DFT results

At the r²SCAN level, Rh2PdIn4 in I4/mmm shows a reflectivity for light of wavelength 450 nm of 42 %, a reflectivity for light of wavelength 550 nm of 43 %, a reflectivity for light of wavelength 633 nm of 43 % and a reflectivity for light of wavelength 650 nm of 45 %.
At the r²SCAN level, NiPt$_2$Sc$_4$Zn in No. 166 (remark: metallic, and in good metals electrons carry most of the heat) shows a Pugh ratio (K/G) of 3.27, a v$_l$ of 4.60 km s⁻¹, a transverse speed of sound of 2.14 km s⁻¹, a Debye sound velocity v$_D$ of 2.41 km s⁻¹, a Debye temp. of 278 K and an amorphous limit of the lattice thermal conductivity of 0.74 W m⁻¹ K⁻¹.
According to HSE06, a (001)-oriented surface of FeKNa$_2$O$_3$ in No. 62 (outermost layer 2 Na, subsurface O, from the bulk band edges) has a surface ionization potential (IP) of 4.28 eV.
At the r2SCAN+rVV10 shifted to the HSE06 gap level, Br$_2$CsRb in No. 123 shows a n$_∞$ of 1.61, an optical permittivity ε$_{opt}$ of 2.59, an optical constant n at 589 nm of 1.63, a long-wavelength birefringence of 0.000, a double refraction for 589 nm light of 0.000 and an Abbe no. of 38.
According to r²SCAN, CdO in No. 160 has an electron effective mass in the ab plane of 0.058 m_e and an electron effective mass along c of 0.078 m_e. Experiment gives CdO (Fm-3m) an electron mass of 0.3 m_e.
At the DSH level, a neutral Te vacancy in SrTeO4 in I41/a (24-atom cell) shows a theoretical largest gap near E$_F$ of 3.151 eV, a theoretical energy gap between occupied and unoccupied states of 3.151 eV, a total spin moment per cell of 6 μ_B and a largest local spin magnetic moment μ$_{spin}$ of 1.467 μ_B.
At the DD-RSH-CAM level, a Cl substitutional on O in Ba$_4$Ga$_2$O$_7$ in No. 14 (at (0.01, 0.66, 0.18) on a 4e lattice site) shows a transition level ε(+1/−1) measured from the VBM of 5.24 eV and a transition level ε(+1/−1) measured down from the CBM of 1.33 eV.
According to LDA, β-WB in Cmcm (+1.6% uniaxial strain along [010]) has an average DOS within approximately ±0.2 eV of the Fermi level of 0.420 states/eV per atom and an avg. Fermi velocity v$_F$ of 6.453 10⁵ m/s.
At the PBEsol level, chalcopyrite AuInTe$_2$ (fixed AgInTe$_2$ cell) (remark: without LO-TO splitting) shows a maximum zone-center phonon frequency (no LO-TO splitting) of 161 cm^-1.
According to PBEsol, AlGa$_2$N$_2$P in No. 156 (+2% biaxial strain parallel to (11$\bar{2}$0)) has an intrinsic resistivity at 300 K of 40.3 μΩ cm.
According to r²SCAN, Mg6ScS8 in Fm-3m has a NN Sc–S separation of 2.56 angstrom and a NN Mg–S separation of 2.60 angstrom.
At the r²SCAN level, Ag$_7$F$_{31}$Zr$_6$ in No. 148 shows a Pugh ratio (K/G) of 3.20, a v$_l$ of 4.70 km s⁻¹, a transverse speed of sound of 2.21 km s⁻¹, a Debye sound velocity v$_D$ of 2.48 km s⁻¹, a Debye temp. of 319 K and an amorphous limit of the lattice thermal conductivity of 0.94 W m⁻¹ K⁻¹.